First-principles data

Compound & Space group & Functional & Remark & Result \\
\hline
Ge$_3$Ru$_2$ & P$\bar{4}$c2 & LAK & - & volume of the unit cell 315.4 Å³; number of formula units Z 4; volume per atom 15.77 Å³ \\
NbP & Pnma & DFT (PBEsol) & - & volume of the unit cell 127.0 Å³; number of formula units Z 4; volume per atom 15.87 Å³ \\
GeO$_4$V & Pmmm & DFT (PBEsol) & - & volume of the unit cell 114.9 Å³; number of atoms in the cell 12; volume per atom 9.576 Å³ \\
BaN$_2$Sn & I$\bar{4}$2d & rSCAN & - & volume of the unit cell (16 atoms) 296.6 Å³; volume per atom 18.54 Å³ \\
potassium metavanadate & Pbcm & DFT (r2SCAN) & - & volume of the unit cell 313.4 Å³; number of atoms in the cell 20 \\
CaV2In4 & I4/mmm & DFT (PBEsol) & not the ground state & volume of the unit cell 280.2 Å³; number of formula units Z 2; volume per atom 20.02 Å³ \\
Hg$_2$Mg$_2$SeTe$_3$ & P3m1 & DFT (PBEsol) & - & volume of the unit cell 260.4 Å³; number of formula units Z 1 \\
BLiMn$_3$O$_5$ & Ama2 & r²SCAN+U & - & volume of the unit cell (Z = 4) 483.2 Å³ \\
O$_2$SnV & P2$_1$/c & r²SCAN+U+rVV10 & - & volume of the unit cell 481.6 Å³; number of formula units Z 8 \\
HoMnPS & P4/nmm & r²SCAN+rVV10 & - & volume of the unit cell (8 atoms) 159.0 Å³; volume per atom 19.87 Å³ \\
gray arsenic & R$\bar{3}$m & DFT-LDA & - & volume of the unit cell (hexagonal axes) 122.5 Å³; number of atoms in the cell 6 \\
KLi3GeS4 & P-1 & DFT (r2SCAN) & - & volume of the unit cell 769.7 Å³; number of formula units Z 4 \\
NbMo3Co4Si4 & P1 & DFT (r2SCAN) & - & volume of the unit cell (12 atoms) 146.4 Å³; volume per atom 12.20 Å³ \\
BiGaO$_3$ & R$\bar{3}$ & r²SCAN+D3(BJ)-ATM & - & volume of the unit cell (hexagonal axes, Z = 6) 443.6 Å³ \\
AlFe$_6$Ga$_2$ & C2/m & SevenNet-l3i5 (machine-learned potential) & - & volume of the unit cell (18 atoms) 225.4 Å³ \\
1T-PdSe2 & P-3m1 & r²SCAN+D3(BJ) & - & volume of the unit cell 59.17 Å³; number of formula units Z 1; volume per atom 19.72 Å³ \\
Al$_2$Ta$_2$Ti & P4/mbm & MACE-MPA-0 (machine-learned potential) & - & volume of the unit cell 169.0 Å³; number of formula units Z 2 \\
GeSc$_2$Se$_4$ & Fd$\bar{3}$m & r²SCAN+rVV10 & - & volume of the unit cell 1425 Å³; number of formula units Z 8 \\
CoIr$_4$Rh$_2$Ru & P2/m & DFT (r2SCAN) & - & volume of the unit cell (Z = 1) 109.2 Å³ \\
ordered PtSi$_{0.25}$Ge$_{0.75}$ & Pm & PET-OMat-S (machine-learned potential) & - & volume of the unit cell (8 atoms) 131.6 Å³ \\
red zinc diphosphide & - & DFT (r2SCAN) & - & volume of the unit cell 471.4 Å³; number of formula units Z 8; volume per atom 19.64 Å³ \\
F$_6$Fe$_2$Li & P1 & r²SCAN+U & - & volume of the unit cell 106.1 Å³; number of formula units Z 1 \\
In$_2$Pt$_3$Sr & P6/mmm & HISS & - & volume of the unit cell 124.8 Å³; number of formula units Z 1 \\
ZrSe2 & P63/mmc & DFT-LDA & - & volume of the unit cell 144.7 Å³; number of formula units Z 2 \\
CGe$_3$Si$_3$Sn & Cm & DFT (PBEsol) & - & volume of the unit cell (16 atoms) 315.0 Å³ \\
H$_2$RbSbZn$_2$ & Cmcm & DFT (r2SCAN) & - & volume of the unit cell 553.0 Å³; number of formula units Z 4 \\
TaNb3C4 & C2/m & DFT (PBEsol) & - & volume of the unit cell 175.9 Å³; number of atoms in the cell 16 \\
CdZn2S3 & R3m & DFT (PBEsol) & - & volume of the unit cell (hexagonal axes, 18 atoms) 377.0 Å³ \\
rock-salt magnesium oxide & - & DFT (r2SCAN) & - & volume of the unit cell (Z = 4) 73.83 Å³; volume per atom 9.228 Å³ \\
AsCuNaO$_4$ & I$\bar{4}$ & DFT (PBEsol) & - & volume of the unit cell (Z = 2) 194.1 Å³ \\
HfNb$_2$O$_6$ & C222 & revPBE & - & volume of the unit cell (18 atoms) 437.1 Å³; volume per atom 24.28 Å³ \\
Se$_2$TeY$_2$ & I$\bar{4}$m2 & PET-MAD-S 1.6+D3(BJ) (machine-learned potential) & - & volume of the unit cell (10 atoms) 335.9 Å³ \\